Ge₇Si₃ (R3m); PBEsol; unit cell volume (hexagonal axes) 655.8 Å³; number of formula units Z 3
W₂TaZrC₄ (P1̄); PET-OMAD-S (machine-learned potential); cell volume V (Z = 1) 87.50 Å³
Hg₂SO₄ (P2/c); revTPSS; conventional cell volume (14 atoms) 244.2 Å³
YAlO3 (R-3c); PBE; volume of the conventional unit cell (hexagonal axes, Z = 6) 311.0 Å³
La2Ni2Au (Cmmm); MACE-MPA-0 (machine-learned potential); conventional cell volume (10 atoms) 219.2 Å³
Ni₂SSe (I4̄m2); PET-OMat-S (machine-learned potential); unit-cell volume 554.5 Å³; number of formula units Z 8; volume per atom 17.33 Å³
AuCdSb (F-43m); LDA; conventional cell volume (Z = 4) 277.6 Å³; volume per atom 23.13 Å³
ZrTe₂ (R3̄m); LDA; unit cell volume (hexagonal axes) 264.6 Å³; number of formula units Z 3